trigonal Ba3Mg2Au4Ga2 in P-3m1 was studied in r2SCAN, where its g(EF) equals 0.60 per eV per atom.
Within r2SCAN+rVV10, triclinic C16H20Mo6N6O22Zn in P-1 is found to have an O–H nearest-neighbor distance of 0.97 Å, a N–H nearest-neighbor distance of 1.02 Å, a C–H nearest-neighbor distance of 1.08 Å, a C–N nearest-neighbor distance of 1.34 Å, a first-neighbor distance r(C–C) of 1.37 Å and a Mo–O nearest-neighbor distance of 1.70 Å.
Within MACE-MPA-0 (machine-learned potential), rhombohedral Ta2Cr3Fe in R-3m is found to have an elastic constant C44 of 76.38 GPa, a Voigt-Reuss-Hill Poisson ratio ν_VRH of 0.340, a longitudinal wave speed cL in a polycrystal of 5.209 km/s, a speed of sound (shear waves, polycrystal) of 2.567 km/s and a Debye temperature from elastic constants of 358.7 K.
tetragonal NaBZrO4 in I-4 was studied in HSE06 (remark: without LO-TO splitting), where its highest phonon wavenumber at q = 0 (without LO–TO splitting) equals 948 cm-1.
Within PET-OMAD-S (machine-learned potential), hexagonal CaCd5 in P6/mmm is found to have an elastic constant C44 of 23.97 GPa, a Voigt-Reuss-Hill Poisson ratio ν_VRH of 0.292, a longitudinal wave speed cL in a polycrystal of 3.498 km/s, a speed of sound (shear waves, polycrystal) of 1.895 km/s and a Debye temperature from elastic constants of 220.8 K.
Within HSEsol, Cu2O(SO4) in C2/m is found to have an E_f of -1.15 eV atom⁻¹. Experimentally, it has a formation enthalpy of -223.8 kcal/mol (single crystal, 298 K).
rhombohedral SrAgAl2 in R3m was studied in r2SCAN, where its wavelength at the reflectance minimum equals 570 nm and its R at the reflectance dip equals 40 %.
Within r2SCAN, Sc3Ir7B2 in Cmmm is found to have an absorption cross section per unit volume of a small sphere in water from 400 to 700 nm of 9.6 μm²/μm³ and an absorption cross section per unit volume of a small sphere in water from 700 to 1350 nm of 3.5 μm²/μm³.
cubic K2TaRuO6 in Fm-3m was studied in r2SCAN-L (remark: not the ground state), where its net magnetic moment μ equals 0.24 Bohr magnetons per atom.
Within HSE06 + spin-orbit coupling, free carriers (electrons) in orthorhombic Ag2CdSiSe2S2 in Fmm2 is found to have a Seebeck coefficient at 900 K and a carrier concentration of 1e+18 cm⁻³ of -424 uV/K, a Seebeck coefficient at 900 K and a carrier concentration of 1e+19 cm⁻³ of -232 uV/K and a Seebeck coefficient at 900 K and a carrier concentration of 1e+20 cm⁻³ of -85 uV/K.
C on O's site in BaSi(PO4)2 in C2/m (site 8j at 0.02 0.25 0.33) was studied in r2SCAN with HSE06 band edges (remark: further charges may be stable), where its zero-phonon energy for hole capture at a centre of charge -1 equals 3.90 eV, its structural relaxation energy after a defect of charge -1 captures a hole equals 1.31 eV, its mean energy of the phonons coupled to hole capture by a centre of charge -1 equals 85 meV, its lower limit of the Huang-Rhys parameter for hole capture at q = -1 equals 15.4 and its PL band maximum ħω_max for radiative capture of a VBM hole in charge state -1 equals 2.59 eV.
orthorhombic BaMnS2 in Cmcm was studied in r2SCAN+rVV10, where its Pugh ratio (K/G) equals 2.15, its longitudinal sound velocity equals 4.42 km/s, its shear wave velocity equals 2.37 km/s, its average elastic wave velocity vm equals 2.64 km/s, its Debye temperature TD equals 269 K and its κL,min equals 0.60 W/m·K.
Within HSE06 + spin-orbit coupling, p-type carriers in monoclinic SrCa(O2)2 in C2 is found to have a Seebeck coefficient at 600 K and a carrier concentration of 1e+18 cm⁻³ of 714 uV/K, a Seebeck coefficient at 600 K and a carrier concentration of 1e+19 cm⁻³ of 516 uV/K, a Seebeck coefficient at 600 K and a carrier concentration of 1e+20 cm⁻³ of 324 uV/K and a Seebeck coefficient at 600 K and a carrier concentration of 1e+21 cm⁻³ of 169 uV/K.
Ti2CoP in P21/m was studied in r2SCAN, where its L* equals 77, its a* value equals 1, its colour coordinate b* equals 0.00 and its CIELAB chroma C* equals 1.
MgO was studied in r2SCANh, where its theoretical electronic band gap equals 6.64 eV. Experimentally, it has a band gap of 7.6 eV.
K2HgTeSe in P21/m was studied in r2SCAN+rVV10, where its avg. Bader vol. (K) equals 23.1 Å³, its avg. Bader vol. (Hg) equals 28.4 Å³, its avg. Bader vol. (Te) equals 51.0 Å³ and its avg. Bader vol. (Se) equals 46.6 Å³.